We ran r²SCAN on GaAlTiO<sub>5</sub> (gallium aluminum titanium oxide) [Pnma] and found that its volume of the unit cell (32 atoms) is 371.2 Å³.

We ran GGA-PBE on Cu<sub>2</sub>NBr [P3m1] and found that its volume of the conventional unit cell (4 atoms) is 66.72 Å³.

When Mn4Co8Si3B [Pm-3m] is calculated with r²SCAN, the unit cell volume (16 atoms) is 168.2 Å³ and the volume per atom is 10.51 Å³.

We ran LDA on FeNi4 [I4/m] and found that its unit cell volume is 101.7 Å³ and its number of atoms in the cell is 10.

We ran r²SCAN on La<sub>2</sub>AuGe (lanthanum gold germanide) [P4/mmm] and found that its unit cell volume is 106.8 Å³ and its number of atoms in the cell is 4.

We ran r2SCAN+U on Ba2NiIrO6 [C2/m] and found that its cell volume is 544.8 Å³ and its number of atoms in the cell is 40.

We ran PET-OMat-S (machine-learned potential) on SnSeS [Imma] and found that its unit cell volume is 625.0 Å³ and its number of atoms in the cell is 24.

When ScGa<sub>3</sub>Al<sub>4</sub>N<sub>8</sub> (scandium gallium aluminum nitride) [Pm] is calculated with GGA-PBEsol, the volume of the conventional unit cell is 180.0 Å³ and the number of atoms in the cell is 16.

We ran r2SCAN+U on AgZnNiF<sub>6</sub> (silver zinc nickel fluoride) [C2/c] and found that its unit cell volume is 452.2 Å³ and its number of formula units Z is 4.

We ran HSE on GaIn<sub>4</sub>As<sub>2</sub>Sb<sub>3</sub> [R3m] and found that its conventional cell volume (hexagonal axes) is 935.9 Å³ and its number of atoms in the cell is 30.

We ran GGA-PBEsol on Cu<sub>2</sub>BeGeSe<sub>4</sub> [I-42m] and found that its unit cell volume (Z = 2) is 319.2 Å³.

When CsPOS2 [Immm] is calculated with r2SCAN+rVV10, the unit cell volume is 571.0 Å³ and the number of formula units Z is 4.

We ran r2SCAN+U on NiMnV<sub>4</sub>O<sub>12</sub> (nickel manganese vanadium oxide) [C2] and found that its cell volume is 487.8 Å³, its number of formula units Z is 2 and its volume per atom is 13.55 Å³.

We ran r²SCAN on intermetallic Lu<sub>2</sub>CoGa<sub>8</sub> [P4/mmm] and found that its unit-cell volume is 187.2 Å³ and its number of formula units Z is 1.

When Cd<sub>6</sub>S<sub>5</sub>Te [R3] is calculated with GGA-PBEsol, the conventional cell volume (hexagonal axes, Z = 3) is 943.7 Å³.

We ran LDA on intermetallic YRhPtPd [Pmmm] and found that its cell volume V (Z = 1) is 64.19 Å³.

We ran GGA-PBEsol on Ba3RhMn2O9 [R3m] and found that its volume of the unit cell (hexagonal axes) is 580.9 Å³ and its number of atoms in the cell is 45.

When intermetallic Gd<sub>2</sub>Ru<sub>5</sub>In<sub>9</sub> [I4/mmm] is calculated with PBE+U, the unit cell volume (32 atoms) is 641.0 Å³.

We ran r2SCAN+rVV10 on Pb<sub>3</sub>Zn<sub>2</sub>S<sub>5</sub> (lead zinc sulfide) [R3m] and found that its unit cell volume (hexagonal axes) is 723.9 Å³ and its number of formula units Z is 3.

When In<sub>4</sub>GaAlN<sub>6</sub> (indium gallium aluminum nitride) [Cm] is calculated with MACE-MPA-0 (machine-learned potential), the unit-cell volume is 342.0 Å³ and the number of formula units Z is 2.

We ran TM on intermetallic Zn<sub>5</sub>Cu [P4/mmm] and found that its cell volume V (Z = 1) is 80.03 Å³.

We ran r²SCAN on NaTlIn2Cl4 [P2/m] and found that its volume of the conventional unit cell (Z = 1) is 241.1 Å³.

When NiIrO<sub>3</sub> (nickel iridium oxide) [P-1] is calculated with r2SCAN+U, the unit-cell volume is 104.1 Å³, the number of formula units Z is 2 and the volume per atom is 10.41 Å³.

We ran SevenNet-l3i5 (machine-learned potential) on Na2CaMnP2O8 [P-3m1] and found that its unit cell volume (Z = 1) is 170.2 Å³.